Computed values

BiAuOS (space group C2/m) | DFT-r2SCAN | cell volume (16 atoms): 299.5 Å³
BaIn2 (space group P4/nmm) | PBE+D3 | unit cell volume (Z = 2): 204.6 Å³
Os3Si (space group Fm-3m) | rVV10 | cell volume V: 233.7 Å³ | number of atoms in the cell: 16 | volume per atom: 14.61 Å³
BaMn2As2 (space group I4/mmm) | DFT-r2SCAN | volume of the unit cell: 233.7 Å³ | number of atoms in the cell: 10
MgMn2Se2Te (space group Imm2) | DFT-r2SCAN (remark: not the ground state) | volume of the conventional unit cell (12 atoms): 336.4 Å³ | volume per atom: 28.04 Å³
Tl2FeVF6 (space group I4/mmm) | r2SCAN+U | conventional cell volume (20 atoms): 294.0 Å³
NaNCO (space group R3m) | PET-OMat-S (machine-learned potential) | unit cell volume (hexagonal axes, 12 atoms): 177.9 Å³
Ni4RhAl5 (space group P4/mmm) | MACE-MPA-0 (machine-learned potential) | cell volume (10 atoms): 123.3 Å³
FeCo5 (space group P2/m) | DFT-PBEsol | volume of the unit cell (6 atoms): 63.09 Å³
B4N3P (space group P3m1) | PET-MAD-S 1.6 (machine-learned potential) | cell volume: 57.07 Å³ | number of formula units Z: 1
Li9BiSb2 (space group Immm) | PET-OMAD-S+D3(BJ) (machine-learned potential) | unit cell volume: 384.8 Å³ | number of formula units Z: 2
SnMoSe5 (space group P3m1) | r2SCAN+rVV10 | unit cell volume (7 atoms): 164.6 Å³